DFT results

formula	theory	remark	result
P2_13 RhSi(100) on P4_2/mnm MgF2(100)	r²SCAN+rVV10	this method failed a lab check: work of separation	interfacial work of separation 0.381 J m⁻²
alunite (KAl3(SO4)2(OH)6)	DFT-r2SCAN	-	K0 65 GPa